First-principles data

HSE06 gives monoclinic F1 N2 Rb2 [#12] a largest absolute integrated magnetization in any N atomic sphere of 0.14 μ_B.
r²SCAN+rVV10 predicts that silver metasilicate (010) [P212121] with a tantalum disilicide (10-10) [P6422] overlayer (remark: this method failed a lab check: work of separation) has a work of separation W_sep of 2.72 J/m2.
r²SCAN+rVV10 with HSE06 band edges gives aluminum(111) on SrO-ended cubic perovskite-structured strontium titanate (001) an n-type Schottky barrier of 0.06 eV.
r2SCAN gives cubic ordered LiCl0.75Br0.25 [#221] a mean atomic volume of 17.7 Å3/atom.
r2SCAN gives orthorhombic Ga9 In2 Sr3 [#71] an ε2 at 3 eV excluding the intraband (Drude) term of 17 and an ε2 at 5 eV excluding the intraband (Drude) term of 4.3.
r2SCAN predicts that Ag6Au2Se3S [C2] has a ΔE_hull of 3 meV/atom, a cohesive energy of 3.03 eV atom⁻¹, a D_calc of 8.78 g/cc and a ΔHf (incl. SOC) of -0.136 eV atom⁻¹.
Measurements on MgF2 (P42/mnm) find a formation enthalpy of -1124 kJ/mol, or -3.883 eV/atom (rutile). LAK gives sellaite (magnesium difluoride) an enthalpy of formation of -3.94 eV atom⁻¹.
HSE06 predicts that trigonal Fe2 Ge1 Zn2 [#164] has a lowest zone-centre optic mode frequency (negative when imaginary) of 28.64 cm-1.
HSE06 gives Zn5TeSe4 [P3m1] a computed VBM–CBM gap of 1.46 eV.
r2SCAN gives orthorhombic ordered In0.5Al1.5NAs [#35] (remark: doubtful: it relaxed to a cell whose proportions differ from the given one's by over 8%) a mean density of states in a window of roughly ±0.2 eV centred on EF of 0.138 states/eV per atom.
r2SCAN gives orthorhombic B4 Be1 Sc1 [#55] a lightness (L*) of 72, a redness (a*) of 4, a yellowness (b*) of 4 and a CIELAB chroma C* of 6.
r²SCAN+rVV10 predicts that the Ti3C2Cl2/1L-HfSe2 junction has an unrelaxed interfacial cleavage energy of 0.243 J/m2, a height of the monolayer above the substrate surface of 3.39 Å, a work function Φ of the contact of 4.527 eV and a vacuum level with the sheet relative to that without it of 0.475 eV.
PBEsol gives tetragonal Cu1 Mo2 Rh1 [#123] an enthalpy of formation of 0.06 eV atom⁻¹.
r²SCAN+rVV10 predicts that tetragonal Cu1 Ir2 Zn1 [#99] has an elastic tensor component C13 of 185.9 GPa, an elastic tensor component C33 of 221.6 GPa, an elastic tensor component C44 of 125.1 GPa, a Hill-averaged Poisson ratio of 0.303, a longitudinal wave velocity of the polycrystalline aggregate of 4.708 km s⁻¹ and a transverse sound velocity vt of the polycrystalline aggregate of 2.502 km s⁻¹.
r2SCAN predicts that monoclinic In1 Se1 Tl1 [#12] ((001) plane strained biaxially by +1%) has a unit-cell edge length a of 13.31 Å, a b lattice parameter of 4.282 Å, a c of 7.737 Å, a D_calc of 7.192 g/cc, a mean nearest-neighbor separation of 2.893 Å and a shortest center-to-vertex distance in the Tl coordination polyhedron of 3.041 Å.
r2SCAN predicts that tetragonal Fe1 Hf5 Zn4 [#123] has a Hf 5d contribution to N(EF) in states per eV per Hf atom of 0.52, a Fe 3d contribution to N(EF) in states per eV per Fe atom of 0.39 and a Zn 3d contribution to N(EF) in states per eV per Zn atom of 0.009.
r²SCAN+SOC gives tetragonal Cu2ZnSnS4 (copper zinc tin sulphide) [#82] (remark: The undoped crystal's own electrons and holes change the coefficient by 10 μV/K or more up to 10¹⁸ per cm³ at 600 K and up to 10¹⁹ at 900 K, and the second set's often at heavier doping and lower temperature too. Those values, of which some even have their sign reversed, hang on the gap, and on giving electrons and holes the same relaxation time. r2SCAN usually makes a gap too narrow. HSE06 gives these bands a gap of 1.32 eV) an undoped thermopower S at 300 K with relaxation time inversely proportional to the DOS of -779 uV/K, an undoped thermopower S at 600 K with relaxation time inversely proportional to the DOS of -373 uV/K and an undoped thermopower S at 900 K with relaxation time inversely proportional to the DOS of -237 uV/K.
evGW@r²SCAN predicts that tetragonal Al1 Rb1 Te2 [#140] has a computed direct gap Eg,dir of 3.621 eV.
r2SCAN gives a dilute Ga solute in TaSiAs [P4/nmm] (remark: it replaces Si; with a chemical potential of -0.37 eV for the replaced atom) an impurity solution energy relative to its pure element of -0.07 eV.
r²SCAN+rVV10 gives trigonal Al1 Cu1 Hf1 Ni1 [#164] a computed VBM–CBM gap of 0.00 eV.
HSE06+SOC gives the junction between Zn0.375Mg0.625S and germanium on Ge(110) an Ev(Zn0.375Mg0.625S) - Ev(Ge) of -2.725 eV, a computed Eg(Zn0.375Mg0.625S) of 3.757 eV and a computed Eg(Ge) of 0.716 eV.
r2SCAN gives C15 HfFe2 [Fd-3m] an enthalpy of formation of -0.26 eV atom⁻¹.
r²SCAN+SOC predicts that orthorhombic Mg1 N2 Ti1 [#62] (remark: The undoped crystal's own electrons and holes change the coefficient by 10 μV/K or more up to 10¹⁸ per cm³ at 900 K, and the second set's often at heavier doping and lower temperature too. Those values hang on the gap, and on giving electrons and holes the same relaxation time. r2SCAN usually makes a gap too narrow. HSE06 gives these bands a gap of 1.65 eV) has a Seebeck coefficient along a at zero doping and T = 600 K of 184 uV/K, a Seebeck coefficient along a at zero doping and T = 900 K of 146 uV/K, a b-axis Seebeck coefficient αb (undoped, T = 600 K) of 162 uV/K, a b-axis Seebeck coefficient αb (undoped, T = 900 K) of 126 uV/K, an undoped c-axis Seebeck coefficient at 600 K of 539 uV/K and an undoped c-axis Seebeck coefficient at 900 K of 348 uV/K.
r²SCAN+rVV10 gives trigonal Te6 Ti5 [#164] a computed VBM–CBM gap of 0.00 eV.